DFT results

When triclinic NiCrV₄O₁₂ (P1) is calculated with r2SCAN+U, the occupation n_3d per Ni atom is 8.1, the Ni 3d-band center vs. VBM (occupied states) is -4.41 eV, the occupation n_3d per Cr atom is 4.0, the Cr 3d-band center vs. VBM (occupied states) is -3.68 eV, the occupation n_3d per V atom is 2.9 and the V 3d-band center vs. VBM (occupied states) is -5.47 eV.

We ran r2SCAN+rVV10 on monoclinic TiS₃(001) on a hexagonal WS₂(0001) substrate and found that its work of separation W_sep is 0.31 J/m², its shortest film–substrate distance is 3.40 Å and its interface dipole potential is 0.00 eV.

When tetragonal Ir₃Rh₅ (110) (P4/mmm) (9.5 Å film) is calculated with r2SCAN meta-GGA (remark: doubtful), the electronic density of states near the Fermi level (within about 0.2 eV) is 1.298 states/eV per atom.

We ran HSE06 hybrid DFT on a neutral vacancy on the Hf sublattice (VHf) in rhombohedral Hf₂Mn₃Ge (R-3m) (24-atom cell) and found that its electronic density of states near the Fermi level (within about 0.4 eV) is 0.558 states/eV per atom, its spin polarization P close to the Fermi level is -35.60 %, its net spin magnetic moment per cell is 32.75 μB and its maximum local spin moment is 3.418 μB.

We ran r2SCAN+rVV10 on MnSeF (P3m1) and found that its bulk modulus B0 is 38 GPa.

We ran PBE+U on trigonal Tl₁₄Mn₂O₉ (P3) and found that its cell length a is 9.287 Å and its unit-cell parameter c is 8.693 Å.

When triclinic Ti₂VTeSe₄ (P-1) is calculated with r2SCAN+rVV10, the density is 5.66 g/cm³, the decomposition energy (negative if stable) is 24 meV atom⁻¹, the cohesion energy is 4.66 eV/atom and the density of states at the Fermi level is 0.15 per eV per atom.

We ran r2SCAN meta-GGA on cubic TiNi₄Rh (F-43m) and found that its free-carrier plasma frequency is 3.15 eV, its root-mean-square Fermi velocity is 2.18 ×10⁵ m/s, its ρλ is 12.0 ×10⁻¹⁶ Ω m² and its spin polarisation of the current is -8 %.

We ran r2SCAN + spin-orbit coupling on holes in CdZn4O5 (I-4m2) (remark: The undoped crystal's own electrons and holes change the coefficient by 10 μV/K or more up to 10¹⁸ per cm³ at 600 K and up to 10¹⁹ at 900 K, and the second set's often at heavier doping and lower temperature too. Those values, of which some even have their sign reversed, hang on the gap, and on giving electrons and holes the same relaxation time. r2SCAN usually makes a gap too narrow. HSE06 gives these bands a gap of 1.88 eV) and found that its thermoelectric power at 900 K and a carrier density of 1e+18 cm⁻³ is -237 uV/K, its thermoelectric power at 900 K and a carrier density of 1e+19 cm⁻³ is 478 uV/K, its thermoelectric power at 900 K and a carrier density of 1e+20 cm⁻³ is 418 uV/K and its thermoelectric power at 900 K and a carrier density of 1e+21 cm⁻³ is 227 uV/K.

When tetragonal Fe₂Co₃Pt₅ (110) (P4/mmm) (5.7 Å film) is calculated with HSE06 hybrid DFT, the calculated band gap is 0.00 eV.

We ran DFT (PBEsol) on tetragonal Cr₂Fe₅Ni (I4/mmm) (remark: doubtful) and found that its bulk modulus B0 is 179 GPa.

When cubic Fr₂NpBr₆ (Fm-3m) is calculated with r2SCAN+U, the maximum spin moment within an atomic sphere is 2.99 μB.

We ran r2SCAN meta-GGA on tetragonal LaFeGe₃ (I4mm) and found that its dω/dP of the highest-frequency phonon is 5.2 cm-1/GPa, its Grüneisen parameter γi of the highest-wavenumber mode is 1.54, its minimum mode Grüneisen parameter γ_min (ω ≥ 50 cm-1) is 0.8 and its bulk modulus is 86 GPa.

When Ga-vacancy-assisted migration of Ga-site Sc in β-Ga₂O₃ (C2/m) (-3 charge state) is calculated with HSE06 hybrid DFT (remark: r2SCAN's barrier changed by -0.47 eV from the smaller supercell to the larger, so it may not be converged in the cell's size), the migration energy along [0 1 0] is 1.92 eV and the energy of the highest-lying transition state in which the impurity atom moves is 1.92 eV.

We ran DFT (PBEsol) on Li2MgHgN2 (R3m) and found that its ΔHf is -0.20 eV/atom.

We ran r2SCAN+rVV10 on P42/mnm IrO2(100) on Pa-3 SrN2O6(110) and found that its shortest film–substrate distance is 2.00 Å and its interface dipole potential is 1.11 eV.

We ran PET-OMat-S (machine-learned potential) on hexagonal AgCu (P6₃/mmc) (remark: doubtful: the cell is unstable against strain in DFT) and found that its single-crystal elastic constant C11 is 75.94 GPa, its single-crystal elastic constant C12 is 102.9 GPa, its single-crystal elastic constant C13 is 65.39 GPa, its single-crystal elastic constant C33 is 131.4 GPa and its single-crystal elastic constant C44 is 30.59 GPa.

When Tm6RuZn5 (Cmmm) is calculated with r2SCAN meta-GGA, the clean-limit coherence length (r2SCAN) is 1943 nm, the λL (clean limit, r2SCAN) is 69 nm, the r2SCAN product λ⟨ω²⟩ of EPC constant and mean square phonon frequency is 66 meV² and the r2SCAN logarithmically averaged phonon energy ħω_log is 10.9 meV.

When monoclinic RbPaOSe₂ (P2₁/m) is calculated with r2SCAN+rVV10 shifted to the HSE06 gap, the long-wavelength refractive index is 2.19, the high-frequency dielectric constant is 4.81, the index of refraction at 589 nm is 2.34, the Δn(λ → ∞) is 0.307, the double refraction for 589 nm light is 0.418 and the Abbe value is 9.8.

When cubic InSnF₆ (Fm-3m) is calculated with r2SCAN meta-GGA, the calculated band gap is 0.00 eV.

We ran r2SCAN meta-GGA on tetragonal Y₂MnCu₃Ga₄ (P-4m2) and found that its maximum spin moment within an atomic sphere is 3.69 μB.

When rhombohedral CuSbS₃ (0001) (R-3) (3 S termination above Cu, from the bulk band edges) is calculated with HSE06 hybrid DFT, the surface EA is 5.48 eV.

When Rb2GeS3 (C2/m) is calculated with HSE06 hybrid DFT, the calculated band gap is 3.41 eV.

When hexagonal ErRe₂ (P6₃/mmc) is calculated with r2SCAN meta-GGA, the free-carrier plasma frequency is 4.11 eV, the root-mean-square Fermi velocity is 4.15 ×10⁵ m/s, the ρλ is 13.1 ×10⁻¹⁶ Ω m², the ωp,min is 3.93 eV, the Drude plasma energy (maximum over directions) is 4.45 eV and the figure of merit ρλ along the optimal transport axis is 10.9 ×10⁻¹⁶ Ω m².

We ran rev-vdW-DF2 on trigonal CoPtW₂P₄ (P-3m1) and found that its calculated band gap is 0.00 eV.

We ran r2SCAN meta-GGA on tetragonal AgHg₂GaTe₄ (I-42m) (+1.2% biaxial strain in the (001) plane) and found that its lowest zone-center optical phonon frequency (negative if imaginary) is 22.85 cm-1.

When orthorhombic LaSc₂Zn (Immm) is calculated with r2SCAN meta-GGA, the closest Sc–Zn contact distance is 2.86 Å and the closest La–Zn contact distance is 3.22 Å.

When WSSe in bilayer form is calculated with r2SCAN+rVV10, the out-of-plane interlayer stiffness is 73.0 GPa/nm, the shear stiffness Ks is 24.5 GPa/nm and the interlayer gap between outermost atomic planes is 3.196 Å.

When Ba4TiP4 (P-43n) is calculated with r2SCAN+rVV10, the band gap pressure coefficient is -30.3 meV/GPa, the calculated volumetric deformation potential of the energy gap is 1.38 eV, the calculated slope of the minimum direct gap vs. ln(V/V0) is 1.38 eV and the B is 45.4 GPa.

We ran r2SCANh on rhombohedral Bi₃InO₆ (R-3) and found that its cell volume per atom is 16.5 Å³ per atom.

We ran r2SCAN meta-GGA on rhombohedral Sc₆NbO₁₂ (R-3) and found that its √⟨u²⟩ per Cartesian component for Sc at 298 K is 0.082 Å, its √⟨u²⟩ per Cartesian component for Nb at 298 K is 0.085 Å and its √⟨u²⟩ per Cartesian component for O at 298 K is 0.090 Å.

We ran DFT (PBEsol) on tetragonal NiPt₅Al₂ (I4/mmm) and found that its Voigt-Reuss-Hill Poisson ratio ν_VRH is 0.310, its polycrystalline P-wave velocity is 4.883 km/s, its transverse elastic wave velocity in the polycrystal is 2.563 km/s and its Debye temperature from elastic constants is 353.9 K.